First-principles data

compound & symmetry & functional & ρ$_{a}$(300 K) [uOhm cm] & 300 K resistivity in the b direction [uOhm cm] & ρ$_{c}$(300 K) [uOhm cm] \\
\hline
Ta$_{5}$Si (tantalum silicide) & Cmmm & r2SCAN meta-GGA & 33 & 52 & 28 \\